First-principles data

GGA-PBEsol run on intermetallic Au2In3 [P-3m1] finished: volume of the unit cell = 113.1 Å³, number of formula units Z = 1
HSE06 hybrid DFT run on As1 B1 N4 Si1 [R3] finished: volume of the unit cell (hexagonal axes) = 269.2 Å³, number of formula units Z = 3
r2SCAN meta-GGA run on cerium indium germanide Ce2InGe2 [P4/mbm] finished: volume of the unit cell (10 atoms) = 251.0 Å³, volume per atom = 25.10 Å³
MACE-MPA-0 (machine-learned potential) run on magnesium cadmium selenide MgCdSe2 [P-4m2] finished: volume of the unit cell = 114.5 Å³, number of formula units Z = 1
r2SCAN+D4 run on S1 Sb1 [P-3m1] finished: volume of the unit cell = 312.5 Å³, number of atoms in the cell = 12
PET-OMAD-S (machine-learned potential) run on AgCu2Sn [Pmn21] finished: volume of the unit cell = 122.3 Å³, number of atoms in the cell = 8
r2SCANh run on LiLu2TaO6 [R3] finished: volume of the unit cell (hexagonal axes, 30 atoms) = 374.4 Å³
SevenNet-l3i5+D3(BJ) (machine-learned potential) run on C26H8I2F14N2O4 [P-1] finished: volume of the unit cell = 668.2 Å³, number of formula units Z = 1, volume per atom = 11.93 Å³
r2SCAN meta-GGA run on Sc3IrO [R-3c] finished: volume of the unit cell (hexagonal axes, Z = 6) = 482.6 Å³
revTPSS run on scandium carbide Sc3C4 [P4/mnc] finished: volume of the unit cell = 840.0 Å³, number of formula units Z = 10
r2SCAN meta-GGA run on calcium zinc sulfide Ca3Zn2S5 [Pmn2_1] finished: volume of the unit cell (40 atoms) = 872.0 Å³
HSE06+D3 run on lead bismuth telluride PbBi2Te4 [R-3m] finished: volume of the unit cell (hexagonal axes) = 682.7 Å³, number of formula units Z = 3
HISS run on La6InSn3 [Pmm2] (remark: doubtful: it relaxed to a cell whose proportions differ from the given one's by over 8%) finished: volume of the unit cell (Z = 1) = 335.6 Å³
r2SCAN meta-GGA run on Ge1 Si1 [P-3m1] finished: volume of the unit cell = 170.3 Å³, number of formula units Z = 4, volume per atom = 21.28 Å³
PET-OMat-S (machine-learned potential) run on yttrium aluminum boride YAlB [Cmcm] finished: volume of the unit cell (Z = 4) = 211.4 Å³
GGA-PBE run on silver zinc gallium arsenide AgZnGaAs2 [P2/m] finished: volume of the unit cell (5 atoms) = 101.5 Å³, volume per atom = 20.31 Å³
GGA-PBEsol run on AuCu3-type ScIn3 finished: volume of the unit cell (Z = 1) = 87.48 Å³
r2SCAN meta-GGA run on Hg1 S3 Te1 Zn3 [P3m1] finished: volume of the unit cell = 186.6 Å³, number of formula units Z = 1
GGA-PBE run on potassium silver indium selenide KAgIn2Se4 [I-4] finished: volume of the unit cell = 514.7 Å³, number of formula units Z = 2, volume per atom = 32.17 Å³
r2SCAN meta-GGA run on intermetallic Ta4W [I4/m] finished: volume of the unit cell (Z = 2) = 175.9 Å³, volume per atom = 17.59 Å³
r2SCAN meta-GGA run on indium gallium arsenide InGa6As7 [I-4m2] finished: volume of the unit cell (Z = 2) = 658.7 Å³, volume per atom = 23.52 Å³
vdW-DF-cx run on intermetallic LiRhGa2 [Fm-3m] finished: volume of the unit cell = 222.0 Å³, number of formula units Z = 4
GGA-PBEsol run on niobium tin sulfide Nb3SnS6 [P6_322] finished: volume of the unit cell (Z = 2) = 411.5 Å³
r2SCAN meta-GGA run on intermetallic TiTaRuAl3 [Amm2] finished: volume of the unit cell = 183.9 Å³, number of atoms in the cell = 12